At the DFT (r2SCAN) level, rhombohedral CsRb3O2 (R-3m, #166) shows a crystallographic density Dx of 3.50 g cm⁻³, a formation energy ΔEcp relative to the most competing phases of 40 meV atom⁻¹ and an atomisation energy per atom of 2.47 eV/atom.